Calculated properties

Calculations on Rh4CuAl5 (P4/mmm, no. 123) (biaxially strained by +1.2% in the (001) plane) with GGA-PBEsol yield an energy relative to the unstrained cell of 3.632 meV/atom and a mean in-plane stress, positive in tension of 3.701 GPa.